compound, space group, method, result
NbSi3CGe3, Pmm2, LDA, unit cell volume 147.3 Å³; number of formula units Z 1; volume per atom 18.41 Å³
Tm2Ni8Be9 intermetallic, "R-3m, #166", PBE, conventional cell volume (hexagonal axes) 619.0 Å³; number of atoms in the cell 57; volume per atom 10.86 Å³
pyrite-type SiP2, "Pa-3, #205", r²SCAN, unit-cell volume 187.6 Å³; number of atoms in the cell 12
Ti3Ta2Fe10Sn5 intermetallic, "I4/mmm, #139", r²SCAN, cell volume 580.8 Å³; number of atoms in the cell 40
copper indium gallium oxide (Cu2InGaO4), "P2/m, #10", r²SCAN, conventional cell volume 97.95 Å³; number of formula units Z 1
ScGeTe3, "R-3, #148", optB86b-vdW, "volume of the conventional unit cell (hexagonal axes, 30 atoms) 918.9 Å³"
strontium calcium magnesium chloride (Sr2CaMgCl8), "Immm, #71", HSE06, unit-cell volume 705.5 Å³; number of atoms in the cell 24; volume per atom 29.40 Å³
Hf4Nb4Ni3Pd, I4mm, PBEsol, unit cell volume 399.3 Å³; number of formula units Z 2